DFT results

Q: What does r²SCAN give for a neutral Hf vacancy in Hf2ZrC3 (P-3m1, trigonal) (Hf-rich limit)?
A: The defect formation energy is 8.91 eV.

Q: What does r²SCAN+U give for a neutral O vacancy in Rb2CoTe3O12 (R-3m, rhombohedral) (O-rich limit)?
A: The defect formation energy is 1.17 eV.

Task: estimate the PBEsol result for a neutral F interstitial in AlSeO4F (P-1) (28-atom cell, from the pure elements).
Answer: defect formation energy 1.03 eV

Q: What does r²SCAN give for a neutral Ba vacancy in Ba2Ir3O9 (I23) (Ba-rich)?
A: The defect formation energy is 7.25 eV.

Task: estimate the BLYP result for a neutral S antisite on the Se site (site 3 of 3) in Zn2SSe (Pm, monoclinic) (vs. pure elements, 24 atoms/cell) (remark: doubtful: it includes the strain energy of another functional's geometry).
Answer: defect formation energy -0.40 eV

Task: estimate the r²SCAN result for a neutral N vacancy (next to 6 Zr) in HfZr2V2N5 (R-3m, rhombohedral) (vs. pure elements, 40 atoms/cell) (remark: doubtful).
Answer: defect formation energy 1.84 eV

Q: What does r²SCAN give for a neutral W antisite on the Mo site in TaW4Mo (P2_1/m, monoclinic) (vs. pure elements, 24 atoms/cell)?
A: The defect formation energy is 0.09 eV.

Q: What does SevenNet-0 (machine-learned potential) give for a neutral O vacancy (next to 1 Cd, 1 Mg and 2 Sn) in MgCdSn4O6 (Cm, monoclinic) (vs. pure elements, 36 atoms/cell) (remark: doubtful: it includes the strain energy of another functional's geometry)?
A: The defect formation energy is 3.35 eV.

Q: What does r²SCAN give for a neutral Cd vacancy (site 4 of 7) in Cd7HgS6Te2 (P3m1, trigonal) (vs. pure elements, 48 atoms/cell)?
A: The defect formation energy is 2.06 eV.

Q: What does r²SCAN give for a neutral Zr vacancy in Zr3Te2S4 (P-3m1, trigonal) (Zr-rich limit)?
A: The defect formation energy is 4.91 eV.

Q: What does r²SCAN+rVV10 give for a neutral Bi vacancy in BiScSe3 (Pnma, orthorhombic) (Bi-rich limit)?
A: The defect formation energy is 2.91 eV.

Task: estimate the GAM result for a neutral Ni vacancy (site 2 of 5) in Fe4CoNi11 (C2/m, monoclinic) (vs. pure elements, 48 atoms/cell) (remark: doubtful: it includes the strain energy of another functional's geometry).
Answer: defect formation energy 2.29 eV

Task: estimate the PET-MAD-S 1.6 (machine-learned potential) result for a neutral W vacancy (site 1 of 2) in WMo (P4/nmm, tetragonal) (32-atom cell, W-rich growth conditions).
Answer: defect formation energy 3.11 eV

Q: What does PBEsol give for a neutral Ca antisite on the Mg site in Ca2MgSbBi (Cmc2_1, orthorhombic) (vs. pure elements, 30 atoms/cell)?
A: The defect formation energy is -0.22 eV.

Task: estimate the r²SCAN result for a neutral Nb vacancy in NbAu2 (P6/mmm, hexagonal) (Nb-rich limit).
Answer: defect formation energy 1.92 eV

Q: What does WC give for a neutral S antisite on the P site in a sheet of AlPSiS (vs. pure elements, 48 atoms/cell) (remark: doubtful: it includes the strain energy of another functional's geometry)?
A: The defect formation energy is 0.30 eV.